First-principles data

r2SCAN predicts that orthorhombic ordered ZnSn0.5Si0.5N2 (Pmn2_1, No. 31) (remark: signs depend on the cell's orientation) has an EO coefficient r13 of -0.60 pm/V, an EO coefficient r23 of -0.57 pm/V, an EO coefficient r42 of -0.22 pm/V, an EO coefficient r51 of -0.13 pm/V and an EO coefficient r33 of 0.07 pm/V. r2SCAN with spin–orbit coupling gives rhombohedral Au3AgS2 (R-3m, No. 166) a ratio of electrical conductivity to relaxation time at 900 K without doping of 0.00035 ×10¹⁸ per Ω m s. r2SCAN gives the (100) face of orthorhombic AlWO4 (Cmmm, No. 65) (12.7 Å film) a WF of 7.2 eV. r2SCAN predicts that the (101) face of tetragonal BeMgSi2P4 (I-4, No. 82) (Mg-terminated, with P and Si beneath) has a WF of 4.4 eV.